Computed values

We ran r²SCAN+rVV10 on AuCl [I41/amd] and found that its atomic volume is 24.3 A^3/atom.
We ran r²SCAN on the (001) face of intermetallic Y2AuIn [P4/mmm] (terminated by Y over Au and, on the other side, terminated by In over Y) and found that its average surface energy is 1.31 J/m^2 and its tensile surface stress averaged over both faces and all in-plane directions is 0.6 N/m.
When C4H12I4N2 [P-1] (at a pressure of 3 GPa) is calculated with rVV10, the hole effective mass mh* harmonically averaged over directions is 1.207 m_e.
When Li6CoOF6 [C2/m] is calculated with r²SCAN+U, the energy above the convex hull is 29 meV atom⁻¹ and the ρ is 3.27 g cm⁻³.
We ran r²SCAN with HSE06 band edges on Ag on Cu's site in AgCuAl2Se4 [I-42m] (in the growth that favours it most) and found that its ΔHf (EF = E_VBM + Eg/2) is 0.17 eV.
When intermetallic V8Pt [I4/mmm] is calculated with r²SCAN, the nearest-neighbour spacing d(V–V) is 2.50 Å and the NN V–Pt separation is 2.64 Å.
When BaLi2SbP [I4mm] is calculated with MS-PBEl, the hole effective mass mh* harmonically averaged over directions is 0.378 m_e.
When intermetallic Ir2PtNiAl2 [P4mm] is calculated with HSEsol, the lowest optical-branch frequency at the BZ center (negative for an imaginary mode) is 91.85 cm-1.
We ran r²SCAN on the (012) face of hexavanadium tridecaoxide [Fmmm] (terminated by VO over O and VO) and found that its azimuthally averaged tensile surface stress is 2.1 N/m.
When a 2D form of hafnium niobium tin sulfide (Hf2NbSnS8) [P2/m] (2 layers thick) is calculated with rVV10, the cleavage energy Ecl is 0.41 J/m^2.
When La4SbP2O [Cmcm] is calculated with r²SCAN+rVV10, the ε′(633 nm) is 10 and the imaginary relative permittivity (2nk) at 633 nm is 6.1.
We ran r²SCAN+rVV10 on the (10-11) face of sodium bismuth selenide (NaBiSe2) [R-3m] and found that its specific surface energy is 0.52 J/m^2.
When the (100) face of intermetallic WMnIr6 [P4/mmm] (terminated by a half layer of MnIr over 2 Ir) is calculated with r²SCAN, the azimuthally averaged tensile surface stress is 3.0 N/m.
When intermetallic NbRhCoZn [I-4m2] (at a pressure of 20 GPa) is calculated with PET-MAD-S 1.6 (machine-learned potential), the lowest optical-branch frequency at the BZ center (negative for an imaginary mode) is 197.3 cm-1.
When intermetallic Ca2Ni16Zn [R3m] is calculated with r²SCAN, the plasma energy ħω_p is 3.24 eV, the √⟨v_F²⟩ is 2.30 ×10⁵ m/s, the ρ·λ is 15.8 ×10⁻¹⁶ Ω m², the minimum plasma frequency is 3.09 eV, the ħω_p (max) is 3.31 eV and the product of resistivity and electron mean free path along the most favourable axis is 15.1 ×10⁻¹⁶ Ω m².
We ran r²SCAN+rVV10 shifted to the HSE06 gap on C14H16N2O6Zn [P-1] and found that its index of refraction at 49° to the a-axis for a wavelength of 589 nm is 1.48, its refractive index n for 589 nm light polarised at 16° to the c axis is 1.81 and its index of refraction at 41° to the a-axis for a wavelength of 589 nm is 1.88.